Compound & Symmetry & Case & Theory & Result \\
\hline
calcium metavanadate & C2/c, #15 & 300 K & r2SCAN & third-order force as a percentage of the second-order force for classical thermal displacements 16 \\
CsCrP$_2$O$_7$ & P2$_1$/c, #14 & 600 K & r2SCAN+U & third-order force as a percentage of the second-order force for classical thermal displacements 18; 100 × τ$_{4ph}$⁻¹/τ$_{total}$⁻¹ for heat-carrying modes 21; tunnelling contribution as a percentage of thermal conductivity 49 \\
CaMn(BO$_3$)$_2$ & R$\bar{3}$, #148 & 600 K & r2SCAN+U & third-order force as a percentage of the second-order force for classical thermal displacements 19; 100 × τ$_{4ph}$⁻¹/τ$_{total}$⁻¹ for heat-carrying modes 9; tunnelling contribution as a percentage of thermal conductivity 8 \\
YMoN3 & C2/c & at 300 K & r2SCAN & third-order force as a percentage of the second-order force for classical thermal displacements 13; 100 × τ$_{4ph}$⁻¹/τ$_{total}$⁻¹ for heat-carrying modes 5; tunnelling contribution as a percentage of thermal conductivity 6 \\
HgGa$_4$Sb$_4$Te & R3m, #160 & 600 K & r2SCAN+rVV10 & third-order force as a percentage of the second-order force for classical thermal displacements 26; 100 × τ$_{4ph}$⁻¹/τ$_{total}$⁻¹ for heat-carrying modes 37; tunnelling contribution as a percentage of thermal conductivity 11 \\
LiNbO3-type manganese metastannate & - & 600 K & r2SCAN+U & third-order force as a percentage of the second-order force for classical thermal displacements 21; 100 × τ$_{4ph}$⁻¹/τ$_{total}$⁻¹ for heat-carrying modes 12; tunnelling contribution as a percentage of thermal conductivity 11 \\
Ca$_2$Mn$_2$O$_2$SeS & Cm, #8 & 300 K & r2SCAN & third-order force as a percentage of the second-order force for classical thermal displacements 23; 100 × τ$_{4ph}$⁻¹/τ$_{total}$⁻¹ for heat-carrying modes 10; tunnelling contribution as a percentage of thermal conductivity 3 \\
Li$_2$EuGeS$_4$ & I$\bar{4}$2m, #121 & 300 K & r2SCAN & third-order force as a percentage of the second-order force for classical thermal displacements 19; 100 × τ$_{4ph}$⁻¹/τ$_{total}$⁻¹ for heat-carrying modes 7; tunnelling contribution as a percentage of thermal conductivity 6 \\
cobalt monogermanide & Pnma, #62 & 600 K & r2SCAN & third-order force as a percentage of the second-order force for classical thermal displacements 22; 100 × τ$_{4ph}$⁻¹/τ$_{total}$⁻¹ for heat-carrying modes 13; tunnelling contribution as a percentage of thermal conductivity 3 \\
Tb2GeB2O8 & Pbcn & at 300 K & r2SCAN & third-order force as a percentage of the second-order force for classical thermal displacements 12; 100 × τ$_{4ph}$⁻¹/τ$_{total}$⁻¹ for heat-carrying modes 4; tunnelling contribution as a percentage of thermal conductivity 7 \\
MgHgO$_2$ & R$\bar{3}$m, #166 & 600 K & r2SCAN & third-order force as a percentage of the second-order force for classical thermal displacements 24; 100 × τ$_{4ph}$⁻¹/τ$_{total}$⁻¹ for heat-carrying modes 14; tunnelling contribution as a percentage of thermal conductivity 3 \\
Mn2RhSe4 & Cm & at 600 K & r2SCAN & third-order force as a percentage of the second-order force for classical thermal displacements 29; 100 × τ$_{4ph}$⁻¹/τ$_{total}$⁻¹ for heat-carrying modes 10; tunnelling contribution as a percentage of thermal conductivity 23 \\
ZnMnWO$_6$ & P4$_2$nm, #102 & 600 K & r2SCAN+U & third-order force as a percentage of the second-order force for classical thermal displacements 20; 100 × τ$_{4ph}$⁻¹/τ$_{total}$⁻¹ for heat-carrying modes 13; tunnelling contribution as a percentage of thermal conductivity 22 \\
CaSnS$_3$ & R$\bar{3}$, #148 & 600 K & r2SCAN & third-order force as a percentage of the second-order force for classical thermal displacements 26; 100 × τ$_{4ph}$⁻¹/τ$_{total}$⁻¹ for heat-carrying modes 8; tunnelling contribution as a percentage of thermal conductivity 16 \\
CdBeSe$_2$ & Pna2$_1$, #33 & 600 K & r2SCAN & third-order force as a percentage of the second-order force for classical thermal displacements 28; 100 × τ$_{4ph}$⁻¹/τ$_{total}$⁻¹ for heat-carrying modes 16; tunnelling contribution as a percentage of thermal conductivity 6 \\
CdIn4P4S & R3m & at 600 K & r2SCAN+rVV10 & third-order force as a percentage of the second-order force for classical thermal displacements 26; 100 × τ$_{4ph}$⁻¹/τ$_{total}$⁻¹ for heat-carrying modes 36; tunnelling contribution as a percentage of thermal conductivity 1 \\